Calculated properties

Q: What does r2SCAN give for barium titanium nitride (BaTiN₂) (P4/nmm, no. 129)?
A: The 50 K vibrational entropy is 8.8 J/(mol K), the 100 K vibrational entropy is 27.2 J/(mol K), the 200 K vibrational entropy is 62.4 J/(mol K), the 298 K vibrational entropy is 90.8 J/(mol K), the 600 K vibrational entropy is 152.0 J/(mol K) and the 1000 K vibrational entropy is 200.8 J/(mol K).

Q: What does r2SCAN+rVV10 give for zinc tin antimonide (ZnSnSb₂) (I-42d, no. 122)?
A: The 50 K vibrational entropy is 28.8 J/(mol K), the 100 K vibrational entropy is 68.8 J/(mol K), the 200 K vibrational entropy is 127.2 J/(mol K), the 298 K vibrational entropy is 164.8 J/(mol K), the 600 K vibrational entropy is 233.2 J/(mol K) and the 1000 K vibrational entropy is 283.6 J/(mol K).

Q: What does r2SCAN give for Sr₂SbI (R-3m, no. 166)?
A: The S(298.15 K) is 195.32 J/(mol K).

Task: estimate the PET-OMAD-S (machine-learned potential) result for intermetallic TiNbAl₂ (P4/mmm, no. 123).
Answer: lowest q = 0 optical phonon frequency ν_opt (minus sign if imaginary) 231.5 cm⁻¹, mean coefficient of linear thermal expansion at room temperature 6.857 10⁻⁶/K, mode-averaged Grüneisen parameter at room temperature 1.046, Cp (300 K) 90.52 J/(mol K) and S(298.15 K) 102.24 J/(mol K)

Q: What does PBEsol+DMFT give for ScRhPtPd (Pmmm)?
A: The Sommerfeld constant is 11.412 mJ/(mol K²).

Q: What does r2SCAN+U give for calcium niobium molybdenum oxide (Ca₂NbMoO₆) (P2₁/c, no. 14)?
A: The constant-volume heat capacity (Cv, 50 K) is 23 J/(mol K), the constant-volume heat capacity (Cv, 100 K) is 79 J/(mol K), the constant-volume heat capacity (Cv, 200 K) is 158 J/(mol K), the constant-volume heat capacity (Cv, 298 K) is 196 J/(mol K), the constant-volume heat capacity (Cv, 600 K) is 233 J/(mol K) and the constant-volume heat capacity (Cv, 1000 K) is 243 J/(mol K).

Task: estimate the r2SCAN result for A15 V₃Pd (Pm-3n, no. 223).
Answer: mean coefficient of linear thermal expansion at room temperature 7.256 10⁻⁶/K, mode-averaged Grüneisen parameter at room temperature 1.595, Cp (300 K) 96.92 J/(mol K) and S(298.15 K) 117.28 J/(mol K)

Task: estimate the r2SCAN+U result for Ca₃CmTi₄O₁₂ (Pm, no. 6).
Answer: hull distance 0.0 meV per atom, D(E_F) 0.15 per eV per atom, Sommerfeld parameter γ from the bare DOS at E_F 0.42 ×10⁻⁴ k_B/K per atom, density 5.48 g/cm³, net magnetic moment 6 μB per formula unit and formation energy E_f calculated with spin–orbit coupling (SOC) -3.454 eV/atom